First-principles data

| formula | space group | system | theory | remark | result |
|---|---|---|---|---|---|
| CuYOSe | P4/nmm, tetragonal | V(Se) defect | r²SCAN with HSE06 band edges | - | unpaired electron number in the q = +2 state 0.00; unpaired electron number in the q = 0 state 0.00; unpaired electron number in the q = -1 state 1; unpaired electron number in the q = -2 state 0.00 |
| KC3O4N3 | C2/m, monoclinic | Cl(O) defect, crystallographic position 8j, x/a = 0.19, y/b = 0.25, z/c = 0.69 | r²SCAN with HSE06 band edges | further charges may be stable | unpaired electron number in the q = +1 state 0.00; unpaired electron number in the q = 0 state 1; unpaired electron number in the q = -1 state 0.00 |
| Bi2Ba2O5 | P21/c, monoclinic | Ni(Bi) defect | r²SCAN with HSE06 band edges | - | unpaired electron number in the q = +3 state 0.00; unpaired electron number in the q = +1 state 2; unpaired electron number in the q = 0 state 3; unpaired electron number in the q = -1 state 2; unpaired electron number in the q = -2 state 1 |
| β-SrCN2 | - | Sr(i) defect | r²SCAN with HSE06 band edges | further charges may be stable | unpaired electron number in the q = +2 state 0.00; unpaired electron number in the q = +1 state 1; unpaired electron number in the q = 0 state 0.00 |
| SrGeTeO6 | P312 | Sb on Te's site | r²SCAN with HSE06 band edges | further charges may be stable | unpaired electron number in the q = 0 state 1; unpaired electron number in the q = -1 state 0.00 |
| MgAs4 | P41212, tetragonal | Sn(As) defect, Wyckoff position 8b at (0.07, 0.68, 0.8) | r²SCAN with HSE06 band edges | - | unpaired electron number in the q = 0 state 1; unpaired electron number in the q = -1 state 0.00 |
| AlCd2AgTe4 | I-42m, tetragonal | Cd(Al) defect | r²SCAN+rVV10 with HSE06 band edges | - | unpaired electron number in the q = 0 state 1; unpaired electron number in the q = -1 state 0.00 |
| chalcopyrite InAgS2 | - | V(In) defect | r²SCAN with HSE06 band edges | further charges may be stable | unpaired electron number in the q = +2 state 1; unpaired electron number in the q = +1 state 0.00; unpaired electron number in the q = 0 state 1; unpaired electron number in the q = -1 state 0.00; unpaired electron number in the q = -2 state 1; unpaired electron number in the q = -3 state 0.00 |